DFT results

Crystal & Space group & System & Theory & Remark & Result \\
\hline
FeMnCaGe2 & I-4m2, no. 119 & - & LDA & - & magnetization M 0.64 Bohr magnetons per atom \\
VNbAl4Li2N8 & P21, no. 4 & - & r2SCAN, an upper bound & - & E_nonpolar − E_polar 54.7 meV atom⁻¹ \\
Li2Ge2TeSe2 & R-3m, no. 166 & - & r2SCAN, of the electrons alone, at long wavelengths & - & optical anisotropy Δn 1.029; index of refraction 3.949 \\
CoZrSc2 & Imm2, no. 44 & - & r2SCAN & - & cell volume per atom 19.8 Å³ per atom \\
Cr4AlS8 & F-43m, no. 216 & - & r2SCAN & - & aluminum 3p density of states at the Fermi energy per eV per aluminum atom 0.006; chromium 3d density of states at the Fermi energy per eV per chromium atom 0.88; sulfur 3p density of states at the Fermi energy per eV per sulfur atom 0.65 \\
ice XI (H2O) & - & - & r2SCAN + SOC & - & hole-band spin splitting 1 meV; spin splitting of the conduction band 0.00 meV \\
ZrMo2/diamond(111) & - & - & r2SCAN & - & specific interface energy γi 2.79 J/m2 \\
B7N3P3As & Imm2, no. 44 & at p = 4 GPa & HSE06 & - & cell volume per atom 9.0 Å³ per atom \\
Sr2Ir4Ga3Sn & P-4m2 & - & r2SCAN & - & reflectance at a wavelength of 450 nm 55 %; reflectance at a wavelength of 550 nm 61 %; reflectance at a wavelength of 633 nm 60 %; reflectance at a wavelength of 650 nm 60 % \\
wurtz-kesterite SnZnLi2S4 & - & - & r2SCAN & signs depend on the cell's orientation & piezoelectric tensor component e11 -0.28 C/m2; piezoelectric tensor component e12 0.15 C/m2; piezoelectric tensor component e13 0.18 C/m2; piezoelectric tensor component e15 -0.01 C/m2; piezoelectric tensor component e24 0.01 C/m2; piezoelectric tensor component e26 0.15 C/m2 \\
AuPdZrHf & P4mm, no. 99 & - & r2SCAN & - & plasma energy 4.20 eV; RMS Fermi velocity 5.09 ×10⁵ m/s; λ × ρ0 14.6 ×10⁻¹⁶ Ω m²; smallest intraband plasma frequency 4.03 eV; largest intraband plasma frequency 4.28 eV; resistivity–mean free path product along the best axis 13.8 ×10⁻¹⁶ Ω m² \\
CuPt9Hf2 & P4/mmm, no. 123 & - & r2SCAN & - & ηQ(Hf) 0.00; main component Vzz of the EFG tensor at Cu 0.91 ×10²¹ V/m²; ηQ(Cu) 0.00 \\
WLuBa2O6 & P4/mmm, no. 123 & +2% strain along the [100] axis, no transverse cell relaxation & MACE-MPA-0 (machine-learned potential) & - & elastic strain energy 4.028 meV atom⁻¹; uniaxial tensile stress (negative in compression) 4.067 GPa \\
Y3Ru2Cu & P4/mmm & - & r2SCAN & - & density of electronic states g(E) within roughly 0.2 eV on either side of the Fermi level 0.540 states/eV per atom; polarization-averaged intraband plasma energy 4.677 eV; unscreened plasma frequency along c 5.508 eV; ρ × λ (directional average) 13.30 10⁻¹⁶ Ω m²; ρ0λ within the basal plane 16.55 10⁻¹⁶ Ω m²; ρλ figure of merit for c-axis transport 9.547 10⁻¹⁶ Ω m² \\
K2CdO3(031) surface & Cc, no. 9 & - & r2SCAN+rVV10 & may be polar & γ_surf 0.61 J/m2 \\
RbLaW2O8 & C2/m & - & r2SCAN & - & high-frequency dielectric constant ε∞ 3.86; ionic part of the relative permittivity 9.59; index of refraction 1.96; optical anisotropy Δn 0.067; sub-gap reflectivity R 0.106; clamped-ion polarisability 20.6 Å³ per formula unit \\